Simulation summary

Calculations on tetragonal Hf$_{2}$MgZn$_{3}$ (#123) with r²SCAN yield a field gradient Vzz (Mg) of 0.16 ×10²¹ V/m², a field gradient's asymmetry (Mg) of 0.00, a quadrupole coupling size (Mg) of 0.754 MHz, a highest NQR line (Mg) of 0.226 MHz, a field gradient Vzz (Hf) of 7.24 ×10²¹ V/m² and a field gradient's asymmetry (Hf) of 0.00.